DFT results

We ran SevenNet-0 (machine-learned potential) on Y3AlO6 (space group R3) and found that its cell volume (hexagonal axes, 30 atoms) is 391.7 Å³.
When Bi4Te3S3 (space group Cm) is calculated with optB86b-vdW, the cell volume is 608.2 Å³, the number of formula units Z is 2 and the volume per atom is 30.41 Å³.
When CdZnS2 (space group P-4m2) is calculated with PBEsol, the cell volume is 87.63 Å³, the number of atoms in the cell is 4 and the volume per atom is 21.91 Å³.
When LiYPd2 (space group Fm-3m) is calculated with r²SCAN, the cell volume is 289.3 Å³, the number of formula units Z is 4 and the volume per atom is 18.08 Å³.
We ran MACE-MPA-0 (machine-learned potential) on GaIn4As5 (space group Cm) and found that its cell volume is 570.5 Å³ and its number of atoms in the cell is 20.
We ran r²SCAN on K4Fe(CN)5 (space group Cm) and found that its cell volume is 610.2 Å³ and its number of formula units Z is 2.
When Mn3CoNi12 (space group P4/mmm) is calculated with MEAM (force field), the cell volume (Z = 1) is 179.4 Å³.
We ran vdW-DF-C09 on Ag5Pb2O6 (space group P-31m) and found that its cell volume is 198.4 Å³, its number of formula units Z is 1 and its volume per atom is 15.26 Å³.
When cubic hafnium oxide is calculated with PBE (remark: doubtful), the cell volume is 131.3 Å³, the number of atoms in the cell is 12 and the volume per atom is 10.94 Å³.
When palladium ditelluride (space group P-3m1) is calculated with TM, the cell volume (3 atoms) is 72.06 Å³ and the volume per atom is 24.02 Å³.
When PbZnS2 (space group Pmn21) is calculated with LDA, the cell volume (Z = 2) is 182.6 Å³.
We ran r2SCAN+rVV10 on arsenic trisulfide (space group P21) and found that its cell volume (10 atoms) is 249.8 Å³.
We ran LDA on tetragonal perovskite lead titanate (remark: doubtful: it relaxed to a cell whose proportions differ from the given one's by over 8%) and found that its cell volume (Z = 1) is 60.49 Å³.
We ran r²SCAN on YSc6Zr3 (space group P21/m) and found that its cell volume (Z = 2) is 505.8 Å³.
We ran MS2 on AlGa5As6 (space group P31m) and found that its cell volume (Z = 1) is 275.6 Å³.
We ran SevenNet-0 (machine-learned potential) on Ga3Al2P3Sb2 (space group Imm2) and found that its cell volume (20 atoms) is 476.0 Å³ and its volume per atom is 23.80 Å³.